Computed values

tetragonal CrRh₄Pt₄ (No. 139) by r2SCAN → total spin moment per formula unit 0.39 μB
tetragonal Ba₄ZnSn₂WO₁₂ (No. 123) by r2SCAN → net magnetic moment per f.u. 0.00 μ_B
monoclinic VMoO₅F (No. 4) by r2SCAN+U → net magnetic moment per f.u. 0.00 μ_B
tetragonal LiMgAlAs₂ (No. 115) by r2SCAN → total magnetic moment 0.00 μB per formula unit
triclinic MnTe₅F (No. 2) by HSE06 (remark: another spin order may be lower) → total spin moment 4.15 μB/formula unit
hexagonal MnNiAs (No. 189) by r2SCAN → net moment per formula unit 0.00 μB
PuBi (Fm-3m) by WC (remark: not the ground state) → net magnetic moment 5.07 μB per formula unit
orthorhombic CuHS (No. 62) by r2SCAN+D4 → total spin moment 0.00 μB/formula unit
tetragonal Fe₂CoPd (No. 123) by LDA (remark: another spin order may be lower) → total magnetic moment 6.91 μB/formula unit
cubic PaFe₂Al (No. 225) by r2SCAN → magnetic moment 3.95 μB/formula unit
tetragonal Hf₄PdAg (No. 123) by PBEsol → net magnetic moment 0.00 μB/formula unit
CdCl2-type NiI₂ (No. 166) by LDA (remark: not the ground state) → net magnetic moment per f.u. 1.83 μ_B
monoclinic Ba₂PbIrO₆ (No. 12) by r2SCAN → total spin moment per formula unit 0.00 μB
tetragonal TiW₂Cu₂ (No. 129) by PBE → net moment per formula unit 0.00 μB
LiIn2Pb (P4/mmm) by r2SCAN → total spin moment 0.00 μB/formula unit
monoclinic NaScZrS₄ (No. 11) by r2SCAN → net moment per formula unit 0.00 μB